DFT results

- LuKSe2 [No. 164]: r2SCAN+D3(BJ) unit cell volume (Z = 1) 110.5 Å³
- Al4In4NP7 [No. 8]: PBE+D3(BJ) unit-cell volume 687.9 Å³, number of formula units Z 2
- Ge2SeS [No. 11]: optB86b-vdW cell volume 176.2 Å³, number of formula units Z 2
- V2Pt9Al [P4/mmm]: DFT (r2SCAN) cell volume V (12 atoms) 177.2 Å³
- InCo3Mn2 [No. 65]: DFT-PBEsol volume of the unit cell 146.3 Å³, number of formula units Z 2
- Cs4GeP4Se12 [No. 29]: DFT-PBE (remark: it relaxed far from the starting structure) unit cell volume 3055 Å³, number of atoms in the cell 84
- In2Hf [No. 141]: DFT-PBEsol volume of the conventional unit cell (Z = 8) 509.7 Å³
- GaNiPt2 [No. 123]: MACE-MPA-0 (machine-learned potential) unit cell volume 56.19 Å³, number of formula units Z 1
- WV4 [I4/m]: DFT (r2SCAN) unit-cell volume 138.2 Å³, number of formula units Z 2, volume per atom 13.82 Å³
- GaSiCN [No. 160]: r2SCANh cell volume (hexagonal axes) 128.3 Å³, number of atoms in the cell 12
- Hf3N4 [No. 11]: DFT (r2SCAN) unit cell volume (Z = 2) 190.0 Å³
- Na2BaS2 [No. 164]: MACE-MPA-0 (machine-learned potential) unit cell volume (Z = 1) 138.6 Å³
- Mo2W2TaC5 [No. 187]: DFT (r2SCAN) unit cell volume 211.6 Å³, number of atoms in the cell 20
- InTlRb2Te2 [No. 6]: r2SCAN+SOC unit cell volume 504.9 Å³, number of formula units Z 2
- ZnAu2Hf [No. 225]: hybrid DFT (HSE06) unit-cell volume 282.3 Å³, number of atoms in the cell 16
- LiZnP [F-43m]: DFT-PBEsol unit cell volume 182.9 Å³, number of atoms in the cell 12, volume per atom 15.24 Å³
- SnInCu [No. 129]: r2SCAN+D3(BJ)-ATM unit cell volume 126.7 Å³, number of atoms in the cell 6
- ε-VO5P [No. 9]: DFT (r2SCAN) conventional cell volume 326.8 Å³, number of formula units Z 4, volume per atom 11.67 Å³
- CsBrF2 [R-3m]: hybrid DFT (HSE06) cell volume V (hexagonal axes) 385.8 Å³, number of formula units Z 3, volume per atom 32.15 Å³
- γ-AgI: r2SCAN+rVV10 cell volume V (Z = 4) 276.9 Å³
- Ag2Al [P-62m]: r2SCAN+rVV10 unit cell volume 146.0 Å³, number of atoms in the cell 9
- RbNa3N4O12 [No. 155]: DFT (r2SCAN) volume of the unit cell (hexagonal axes) 834.0 Å³, number of formula units Z 3
- YNi3CuAl [P2/m]: DFT (r2SCAN) volume of the unit cell (Z = 1) 84.78 Å³, volume per atom 14.13 Å³
- InCu3O2 [P2]: DFT-PBEsol unit-cell volume 180.4 Å³, number of atoms in the cell 12, volume per atom 15.04 Å³